{"formula": "Cu3Au8Zn2", "sg": "Cmmm", "xc": "DFT-r2SCAN", "calculated band gap with spin-orbit coupling [eV]": 0.00}
{"formula": "Mg3SnN", "sg": "Pm-3m, #221", "xc": "DFT-r2SCAN", "calculated band gap with spin-orbit coupling [eV]": 0.00}